Simulation summary

Sc2Ir in Fd-3m by DFT-r2SCAN → M<sub>tot</sub> per f.u. 0.00 Bohr magnetons